Calculated properties

According to GGA-PBE, Zn2GaAl3O8 (Cm) has a unit cell volume of 288.5 Å³ and a number of formula units Z of 2.
At the GGA-PBEsol level, LiCaBN2 (I-4m2) shows a unit cell volume of 159.2 Å³ and a number of formula units Z of 2.
At the MACE-MPA-0 (machine-learned potential) level, Co2 Cu1 (P-6m2, no. 187) shows a unit cell volume (12 atoms) of 135.5 Å³.
According to r²SCAN, LiYSi (P-62m) has a unit cell volume of 181.5 Å³ and a number of atoms in the cell of 9.
According to MACE-MPA-0 (machine-learned potential), Hf1 O6 Sr2 Ti1 (Pmm2, no. 25) has a volume of the conventional unit cell of 134.0 Å³, a number of atoms in the cell of 10 and a volume per atom of 13.40 Å³.
At the r²SCAN level, Ba1 Bi1 H1 Zn1 (P3m1, no. 156) shows a cell volume V (Z = 1) of 98.88 Å³.
At the r²SCAN level, Zn(OH)₂·H₂O (Cc, no. 9) shows a cell volume V of 285.1 Å³ and a number of atoms in the cell of 32.
At the GGA-PBE level, WRu (R-3m) shows a volume of the unit cell (hexagonal axes, 6 atoms) of 90.49 Å³.
At the r²SCAN level, Mg1 Nb2 Sc1 (P4/mmm, no. 123) shows a volume of the unit cell of 78.13 Å³ and a number of atoms in the cell of 4.
According to r²SCAN+rVV10, La1 O4 Sr3 (P4/mmm, no. 123) has a unit-cell volume of 135.2 Å³ and a number of formula units Z of 1.
At the MS-B86bl level, La1 Nb1 O6 Sr2 (I4/m, no. 87) shows a unit cell volume of 310.3 Å³, a number of atoms in the cell of 20 and a volume per atom of 15.52 Å³.
According to SevenNet-0 (machine-learned potential), lithium scandium tetrafluoride (R-3m, no. 166) has a conventional cell volume (hexagonal axes) of 206.3 Å³ and a number of formula units Z of 3.